MACE-MPA-0+D3(BJ) (machine-learned potential) predicts that cubic rubidium sodium tantalum oxide RbNaTa2O6 (Fm-3m) has a cell volume (40 atoms) of 515.2 Å³. r2SCAN predicts that tetragonal MoMn4B2P (I4/mcm) has a cell volume of 347.5 Å³, a number of formula units Z of 4 and a volume per atom of 10.86 Å³. r2SCAN gives hexagonal molybdenum nickel phosphide MoNi2P3 (P-6m2) a cell volume of 78.18 Å³, a number of atoms in the cell of 6 and a volume per atom of 13.03 Å³. HISS gives Mg2LaYPd2Si4 (C222) a cell volume (Z = 2) of 369.1 Å³. GFN1-xTB (tight binding) predicts that trigonal Sn2Ge5C (P3m1) has a cell volume of 179.3 Å³ and a number of formula units Z of 1. r²SCAN+rVV10 predicts that orthorhombic W3V intermetallic (Cmmm) has a cell volume of 121.2 Å³ and a number of atoms in the cell of 8. MACE-MPA-0+D3(BJ) (machine-learned potential) predicts that rhombohedral lead bismuth zirconium oxide PbBi2ZrO6 (R3) has a cell volume (hexagonal axes) of 480.2 Å³ and a number of atoms in the cell of 30. HSE06 gives cubic actinium aluminum oxide Ac3Al5O12 (Ia-3d) a cell volume (Z = 8) of 1998 Å³. r2SCAN predicts that Sb2SiO5 (P21/c) has a cell volume (Z = 4) of 559.7 Å³ and a volume per atom of 17.49 Å³. PET-OMat-S (machine-learned potential) gives In2GaSb3 (P3m1) a cell volume of 206.5 Å³ and a number of atoms in the cell of 6. BEEF-vdW predicts that Zn2Hg3S2Te3 (Cm) has a cell volume of 606.8 Å³ and a number of formula units Z of 2. MACE-MPA-0 (machine-learned potential) predicts that orthorhombic ordered Sc0.6Ga0.4N (Immm) has a cell volume of 217.2 Å³ and a number of atoms in the cell of 20.